{"compound": "monoclinic P₄N₄F₈", "space_group": "P2₁/c", "method": "r2SCAN+rVV10", "phosphorus 3p occupation number per atom": 1.2, "occupied P 3p band center relative to the valence band maximum [eV]": -6.89, "nitrogen 2p occupation number per atom": 4.4, "occupied N 2p band center relative to the valence band maximum [eV]": -2.87, "fluorine 2p occupation number per atom": 5.4, "occupied F 2p band center relative to the valence band maximum [eV]": -5.67}
{"compound": "BaIn4Ga3", "space_group": "P4/mmm", "method": "r²SCAN", "colour parameter L*": 84, "redness (a*)": 0.00, "b*": -4, "CIELAB chroma C*": 4}
{"compound": "orthorhombic Be₂FeRuSi₂", "space_group": "Amm2", "method": "GGA-PBEsol", "remark": "doubtful: it relaxed to a cell whose proportions differ from the given one's by over 8%", "V/N [Å^3/atom]": 10.4}
{"compound": "tetragonal LaPtGe₂Sn", "space_group": "I4mm", "method": "HSE", "softest optical mode frequency at q = 0 (negative if unstable) [cm^-1]": 61.16}
{"compound": "Ima2 Sr2In2O5(100) on P42/mnm GeO2(110)", "method": "r2SCAN+rVV10", "d_min (film–substrate) [angstrom]": 1.80}
{"compound": "rhombohedral CaHfO₃", "space_group": "R-3", "system": "conduction electrons", "method": "HSE06 + SOC", "thermoelectric power (TEP) at 900 K with doping of 1e+18 per cubic centimetre [uV/K]": -675, "thermoelectric power (TEP) at 900 K with doping of 1e+19 per cubic centimetre [uV/K]": -479, "thermoelectric power (TEP) at 900 K with doping of 1e+20 per cubic centimetre [uV/K]": -302, "thermoelectric power (TEP) at 900 K with doping of 1e+21 per cubic centimetre [uV/K]": -190}
{"compound": "double perovskite Ca₂CrTaO₆", "system": "600 K", "method": "r2SCAN+U", "50% thermal conductivity accumulation frequency at 100 nm grain size [cm^-1]": 85, "90% thermal conductivity accumulation frequency at 100 nm grain size [cm^-1]": 296}
{"compound": "Ba2Pd4CuGe3", "space_group": "P-4m2", "method": "r²SCAN", "ε_1 at 633 nm": -5.2, "imaginary dielectric function ε_2(633 nm)": 11}
{"compound": "amorphous-SiO₂/mostly crystalline HfO₂ interface with a layer of holmium oxide", "method": "r²SCAN", "remark": "a learned potential made the glass", "threshold-voltage change (ΔV_TH) [V]": -0.288, "increase in stack thickness [angstrom]": 2.472, "energy per cation relative to the crystalline oxide [eV]": -0.033}
{"compound": "YScRuO6", "space_group": "P-31c", "method": "r²SCAN", "bulk elastic modulus [GPa]": 153}
{"compound": "tetragonal ZrTiMo", "space_group": "I4mm", "method": "r²SCAN", "ab-plane ρ × λ [10⁻¹⁶ Ω m²]": 7.010, "c-axis resistivity scaling figure of merit (ρ_0λ) [10⁻¹⁶ Ω m²]": 13.38}
{"compound": "monoclinic TlHgInCl₂", "space_group": "P2₁/m", "method": "r2SCAN+rVV10", "effective mass of electrons along the crystallographic b axis [m_e]": 0.44, "electron effective mass at 13° from the normal to the bc plane [m_e]": 0.46, "electron effective mass in a direction tilted 13 degrees from the c axis [m_e]": 1.6}